Computed values

orthorhombic ZrTaSiGe<sub>3</sub> in Pmm2, no. 25, 2/2 SL by PET-MAD-S 1.6 (machine-learned potential) → formation energy from the elements -0.2 eV per atom
orthorhombic La<sub>2</sub>CuAu in Amm2, no. 38 by r²SCAN → formation energy from the elements -0.5 eV per atom